Calculated properties

Crystal & Symmetry & System & Method & Remark & Result \\
\hline
Ag$_{2}$SnTe$_{2}$Se & Cmc2$_{1}$ & n-type conduction & HSE06 + spin-orbit coupling & - & S (600 K, doping 1e+18 cm⁻³) -262 uV/K; S (600 K, doping 1e+19 cm⁻³) -121 uV/K; S (600 K, doping 1e+20 cm⁻³) -79 uV/K \\
KCl (muriate of potash) & - & hole-type charge carriers & r²SCAN + spin-orbit coupling & - & S (600 K, doping 1e+18 cm⁻³) 819 uV/K; S (600 K, doping 1e+19 cm⁻³) 621 uV/K; S (600 K, doping 1e+20 cm⁻³) 424 uV/K; S (600 K, doping 1e+21 cm⁻³) 238 uV/K \\
GaTe (gallium monotelluride) & R3m & n-type conduction & r²SCAN + spin-orbit coupling & The undoped crystal's own electrons and holes change the coefficient by 10 μV/K or more up to 10¹⁸ per cm³ at 600 K and up to 10¹⁹ at 900 K, and the second set's often at heavier doping and lower temperature too. Those values hang on the gap, and on giving electrons and holes the same relaxation time. r2SCAN usually makes a gap too narrow. HSE06 gives these bands a gap of 0.87 eV & S (600 K, doping 1e+18 cm⁻³) -507 uV/K; S (600 K, doping 1e+19 cm⁻³) -333 uV/K; S (600 K, doping 1e+20 cm⁻³) -153 uV/K; S (600 K, doping 1e+21 cm⁻³) -57 uV/K \\
β-strontium carbodiimide & - & hole-type charge carriers & HSE06 + spin-orbit coupling & - & S (600 K, doping 1e+18 cm⁻³) 700 uV/K; S (600 K, doping 1e+19 cm⁻³) 502 uV/K; S (600 K, doping 1e+20 cm⁻³) 308 uV/K; S (600 K, doping 1e+21 cm⁻³) 143 uV/K \\
ScInTe$_{3}$ & Cmc2$_{1}$ & hole-type charge carriers & r²SCAN + spin-orbit coupling & The undoped crystal's own electrons and holes change the coefficient by 10 μV/K or more up to 10¹⁸ per cm³ at 600 K and up to 10¹⁹ at 900 K, and the second set's often at heavier doping and lower temperature too. Those values hang on the gap, and on giving electrons and holes the same relaxation time. r2SCAN usually makes a gap too narrow. HSE06 gives these bands a gap of 0.86 eV & S (600 K, doping 1e+18 cm⁻³) 332 uV/K; S (600 K, doping 1e+19 cm⁻³) 290 uV/K; S (600 K, doping 1e+20 cm⁻³) 141 uV/K; S (600 K, doping 1e+21 cm⁻³) 38 uV/K \\
sodalite-type Cd$_{4}$Al$_{6}$O$_{12}$Te & - & hole-type charge carriers & HSE06 + spin-orbit coupling & The holes are so heavy that they may hop rather than move in bands, which the calculation assumes & S (600 K, doping 1e+18 cm⁻³) 807 uV/K; S (600 K, doping 1e+19 cm⁻³) 608 uV/K; S (600 K, doping 1e+20 cm⁻³) 410 uV/K; S (600 K, doping 1e+21 cm⁻³) 205 uV/K \\
clinopyroxene zinc metasilicate & C2/c & hole-type charge carriers & r²SCAN + spin-orbit coupling & - & S (600 K, doping 1e+18 cm⁻³) 813 uV/K; S (600 K, doping 1e+19 cm⁻³) 615 uV/K; S (600 K, doping 1e+20 cm⁻³) 418 uV/K; S (600 K, doping 1e+21 cm⁻³) 227 uV/K \\
Na$_{2}$BaSi$_{2}$O$_{6}$ & P2$_{1}$ & hole-type charge carriers & HSE06 + spin-orbit coupling & - & S (600 K, doping 1e+18 cm⁻³) 763 uV/K; S (600 K, doping 1e+19 cm⁻³) 564 uV/K; S (600 K, doping 1e+20 cm⁻³) 366 uV/K; S (600 K, doping 1e+21 cm⁻³) 174 uV/K \\
BaZnAs2O7 & P21/c & holes & r²SCAN + spin-orbit coupling & The holes are so heavy that they may hop rather than move in bands, which the calculation assumes & S (600 K, doping 1e+18 cm⁻³) 791 uV/K; S (600 K, doping 1e+19 cm⁻³) 592 uV/K; S (600 K, doping 1e+20 cm⁻³) 394 uV/K; S (600 K, doping 1e+21 cm⁻³) 196 uV/K \\
Ca2P2Se6 & P21/c & holes & HSE06 + spin-orbit coupling & - & S (600 K, doping 1e+18 cm⁻³) 744 uV/K; S (600 K, doping 1e+19 cm⁻³) 546 uV/K; S (600 K, doping 1e+20 cm⁻³) 348 uV/K; S (600 K, doping 1e+21 cm⁻³) 152 uV/K \\
Li$_{3}$(TeO$_{3}$)(OH) & P2$_{1}$/m & n-type conduction & r²SCAN + spin-orbit coupling & - & S (600 K, doping 1e+18 cm⁻³) -739 uV/K; S (600 K, doping 1e+19 cm⁻³) -541 uV/K; S (600 K, doping 1e+20 cm⁻³) -344 uV/K; S (600 K, doping 1e+21 cm⁻³) -155 uV/K \\
Ag$_{2}$SnF$_{6}$ & P4$_{2}$/mnm & hole-type charge carriers & HSE06 + spin-orbit coupling & The holes are so heavy that they may hop rather than move in bands, which the calculation assumes & S (600 K, doping 1e+18 cm⁻³) 838 uV/K; S (600 K, doping 1e+19 cm⁻³) 639 uV/K; S (600 K, doping 1e+20 cm⁻³) 441 uV/K; S (600 K, doping 1e+21 cm⁻³) 241 uV/K \\